DFT results

According to r2SCAN+U+rVV10, TiNi2BiO6 in R-3, #148 has a unit-cell volume (hexagonal axes) of 1399 Å³ and a number of atoms in the cell of 120.

At the MACE-MPA-0 (machine-learned potential) level, Cd2Zn4NiMn in P4/mmm, #123 shows a volume of the conventional unit cell of 123.8 Å³ and a number of atoms in the cell of 8.

According to r2SCAN+SOC, VCd3Ga3 in R-3m has a unit cell volume (hexagonal axes) of 393.4 Å³ and a number of atoms in the cell of 21.

At the DFT-r2SCAN level, IrScSi in Pnma, #62 shows a unit cell volume of 190.9 Å³, a number of atoms in the cell of 12 and a volume per atom of 15.91 Å³.